AgIn4 (I4/m) / r²SCAN / electric field gradient (EFG) V$_{zz}$ at indium nuclei: 1.52 ×10²¹ V/m² / asymmetry parameter of the electric field gradient at In: 0.47 / unsigned quadrupole coupling constant (QCC) of In: 28.3 MHz / highest In NQR frequency: 4.63 MHz
MoV$_6$ (R$\bar{3}$, #148) / r²SCAN / electric field gradient (EFG) V$_{zz}$ at vanadium nuclei: 0.54 ×10²¹ V/m² / asymmetry parameter of the electric field gradient at V: 0.63 / unsigned quadrupole coupling constant (QCC) of V: 0.681 MHz / highest V NQR frequency: 0.140 MHz / electric field gradient (EFG) V$_{zz}$ at molybdenum nuclei: -0.38 ×10²¹ V/m² / asymmetry parameter of the electric field gradient at Mo: 0.00
ZnPt$_2$ScSr (I$\bar{4}$m2, #119) / r²SCAN / electric field gradient (EFG) V$_{zz}$ at strontium nuclei: 6.15 ×10²¹ V/m² / asymmetry parameter of the electric field gradient at Sr: 0.00 / unsigned quadrupole coupling constant (QCC) of Sr: 45.3 MHz / highest Sr NQR frequency: 7.55 MHz / electric field gradient (EFG) V$_{zz}$ at scandium nuclei: 1.54 ×10²¹ V/m² / asymmetry parameter of the electric field gradient at Sc: 0.00
CoSnF6 (R-3) / r2SCAN+U / electric field gradient (EFG) V$_{zz}$ at fluorine nuclei: 13.4 ×10²¹ V/m² / asymmetry parameter of the electric field gradient at F: 0.18
TaCaKS$_4$ (P2$_1$/m, #11) / r2SCAN+rVV10 / electric field gradient (EFG) V$_{zz}$ at potassium nuclei: -0.86 ×10²¹ V/m² / asymmetry parameter of the electric field gradient at K: 0.06 / unsigned quadrupole coupling constant (QCC) of K: 1.26 MHz / highest K NQR frequency: 0.628 MHz / electric field gradient (EFG) V$_{zz}$ at calcium nuclei: 1.98 ×10²¹ V/m² / asymmetry parameter of the electric field gradient at Ca: 0.44
Ti5MnFe6 (Immm) / r²SCAN / electric field gradient (EFG) V$_{zz}$ at manganese nuclei: -0.16 ×10²¹ V/m² / asymmetry parameter of the electric field gradient at Mn: 0.76 / unsigned quadrupole coupling constant (QCC) of Mn: 1.29 MHz / highest Mn NQR frequency: 0.355 MHz
Ta$_4$BaS$_8$ (P$\bar{1}$, #2) / r2SCAN+rVV10 / electric field gradient (EFG) V$_{zz}$ at barium nuclei: -18.5 ×10²¹ V/m² / asymmetry parameter of the electric field gradient at Ba: 0.40 / unsigned quadrupole coupling constant (QCC) of Ba: 105 MHz / highest Ba NQR frequency: 54.1 MHz
HfBaSe$_2$S (P4/mmm, #123) / r2SCAN+rVV10 / electric field gradient (EFG) V$_{zz}$ at barium nuclei: -0.49 ×10²¹ V/m² / asymmetry parameter of the electric field gradient at Ba: 0.00 / unsigned quadrupole coupling constant (QCC) of Ba: 2.78 MHz / highest Ba NQR frequency: 1.39 MHz / electric field gradient (EFG) V$_{zz}$ at hafnium nuclei: -14.4 ×10²¹ V/m² / asymmetry parameter of the electric field gradient at Hf: 0.00
In$_2$ZnCa$_2$ (C2/m, #12) / r²SCAN / electric field gradient (EFG) V$_{zz}$ at zinc nuclei: 4.36 ×10²¹ V/m² / asymmetry parameter of the electric field gradient at Zn: 0.14 / unsigned quadrupole coupling constant (QCC) of Zn: 12.8 MHz / highest Zn NQR frequency: 3.84 MHz
SnPb$_7$Te$_8$ (Fm$\bar{3}$m, #225) / r2SCAN+rVV10 / electric field gradient (EFG) V$_{zz}$ at tin nuclei: 0.00 ×10²¹ V/m²
CoFrPO$_4$ (Pna2$_1$, #33) / r2SCAN+U / electric field gradient (EFG) V$_{zz}$ at francium nuclei: 19.6 ×10²¹ V/m² / asymmetry parameter of the electric field gradient at Fr: 0.81 / electric field gradient (EFG) V$_{zz}$ at cobalt nuclei: -0.77 ×10²¹ V/m² / asymmetry parameter of the electric field gradient at Co: 0.77 / unsigned quadrupole coupling constant (QCC) of Co: 7.84 MHz / highest Co NQR frequency: 1.57 MHz
Fe$_3$NaO$_5$ (Pnnm, #58) / r2SCAN+U / electric field gradient (EFG) V$_{zz}$ at sodium nuclei: -1.07 ×10²¹ V/m² / asymmetry parameter of the electric field gradient at Na: 0.91 / unsigned quadrupole coupling constant (QCC) of Na: 2.69 MHz / highest Na NQR frequency: 1.52 MHz
K2PbO3 (Pnma) / r²SCAN / electric field gradient (EFG) V$_{zz}$ at potassium nuclei: 1.54 ×10²¹ V/m² / asymmetry parameter of the electric field gradient at K: 0.95 / unsigned quadrupole coupling constant (QCC) of K: 2.25 MHz / highest K NQR frequency: 1.28 MHz / electric field gradient (EFG) V$_{zz}$ at lead nuclei: -21.2 ×10²¹ V/m² / asymmetry parameter of the electric field gradient at Pb: 0.24
HfTi3In3 (P63/m) / r²SCAN / electric field gradient (EFG) V$_{zz}$ at hafnium nuclei: 17.0 ×10²¹ V/m² / asymmetry parameter of the electric field gradient at Hf: 0.09 / unsigned quadrupole coupling constant (QCC) of Hf: 1386 MHz / highest Hf NQR frequency: 297 MHz / electric field gradient (EFG) V$_{zz}$ at titanium nuclei: 2.76 ×10²¹ V/m² / asymmetry parameter of the electric field gradient at Ti: 0.61
Be$_2$RaP$_2$ (I4/mmm, #139) / r²SCAN / electric field gradient (EFG) V$_{zz}$ at phosphorus nuclei: -0.95 ×10²¹ V/m² / asymmetry parameter of the electric field gradient at P: 0.00
CdSrTlBr$_5$ (C2/c, #15) / r2SCAN+rVV10 / electric field gradient (EFG) V$_{zz}$ at cadmium nuclei: -3.49 ×10²¹ V/m² / asymmetry parameter of the electric field gradient at Cd: 0.53
TaNb2B6 (P6/mmm) / r²SCAN / electric field gradient (EFG) V$_{zz}$ at tantalum nuclei: 10.7 ×10²¹ V/m² / asymmetry parameter of the electric field gradient at Ta: 0.00 / unsigned quadrupole coupling constant (QCC) of Ta: 822 MHz / highest Ta NQR frequency: 176 MHz / electric field gradient (EFG) V$_{zz}$ at niobium nuclei: 4.45 ×10²¹ V/m² / asymmetry parameter of the electric field gradient at Nb: 0.00
ScCuCaTe$_3$ (Cmcm, #63) / r2SCAN+rVV10 / electric field gradient (EFG) V$_{zz}$ at calcium nuclei: -1.13 ×10²¹ V/m² / asymmetry parameter of the electric field gradient at Ca: 0.29 / unsigned quadrupole coupling constant (QCC) of Ca: 1.11 MHz / highest Ca NQR frequency: 0.237 MHz / electric field gradient (EFG) V$_{zz}$ at copper nuclei: 0.69 ×10²¹ V/m² / asymmetry parameter of the electric field gradient at Cu: 0.10
alpha-caesium antimony chloride (P$\bar{3}$m1, #164) / r2SCAN+rVV10 / electric field gradient (EFG) V$_{zz}$ at antimony nuclei: -5.43 ×10²¹ V/m² / asymmetry parameter of the electric field gradient at Sb: 0.00 / unsigned quadrupole coupling constant (QCC) of Sb: 71.2 MHz / highest Sb NQR frequency: 21.4 MHz
Ti$_3$HfSe (Pnma, #62) / r²SCAN / electric field gradient (EFG) V$_{zz}$ at hafnium nuclei: 11.8 ×10²¹ V/m² / asymmetry parameter of the electric field gradient at Hf: 0.40 / unsigned quadrupole coupling constant (QCC) of Hf: 964 MHz / highest Hf NQR frequency: 203 MHz / electric field gradient (EFG) V$_{zz}$ at selenium nuclei: 4.48 ×10²¹ V/m² / asymmetry parameter of the electric field gradient at Se: 0.60
CdK$_2$Ge$_2$O$_6$ (C222$_1$, #20) / r²SCAN / electric field gradient (EFG) V$_{zz}$ at germanium nuclei: -8.38 ×10²¹ V/m² / asymmetry parameter of the electric field gradient at Ge: 0.45 / unsigned quadrupole coupling constant (QCC) of Ge: 39.7 MHz / highest Ge NQR frequency: 6.51 MHz
ScNi4Bi (F-43m) / r²SCAN / electric field gradient (EFG) V$_{zz}$ at scandium nuclei: 0.00 ×10²¹ V/m² / electric field gradient (EFG) V$_{zz}$ at nickel nuclei: -5.56 ×10²¹ V/m² / asymmetry parameter of the electric field gradient at Ni: 0.00 / unsigned quadrupole coupling constant (QCC) of Ni: 21.8 MHz / highest Ni NQR frequency: 10.9 MHz / electric field gradient (EFG) V$_{zz}$ at bismuth nuclei: 0.00 ×10²¹ V/m²
BiSrRbBr$_6$ (P$\bar{3}$1c, #163) / r2SCAN+rVV10 / electric field gradient (EFG) V$_{zz}$ at bromine nuclei: 20.0 ×10²¹ V/m² / asymmetry parameter of the electric field gradient at Br: 0.36 / unsigned quadrupole coupling constant (QCC) of Br: 150 MHz / highest Br NQR frequency: 76.4 MHz
Al$_3$ZnLa$_3$ (C2/m, #12) / r²SCAN / electric field gradient (EFG) V$_{zz}$ at zinc nuclei: 2.93 ×10²¹ V/m² / asymmetry parameter of the electric field gradient at Zn: 0.58 / unsigned quadrupole coupling constant (QCC) of Zn: 8.65 MHz / highest Zn NQR frequency: 2.45 MHz